| formula | space group | functional | cell volume (hexagonal axes, 30 atoms) [Å³] |
|---|---|---|---|
| rhombohedral LiMgF3 | R3c | r²SCAN | 295.8 |